Calculated properties

[HSE] Cs2GeO3 [Cmcm]: conventional cell volume = 542.9 Å³, number of atoms in the cell = 24, volume per atom = 22.62 Å³
[GGA-PBE] ScLuAl2O6 [#164]: conventional cell volume (Z = 1) = 111.3 Å³, volume per atom = 11.13 Å³
[MACE-MPA-0 (machine-learned potential)] NaIn2GaCl4 [#10]: conventional cell volume = 240.9 Å³, number of formula units Z = 1
[r²SCAN] BeScAlTiO6 [Pna21]: conventional cell volume (Z = 4) = 386.4 Å³, volume per atom = 9.660 Å³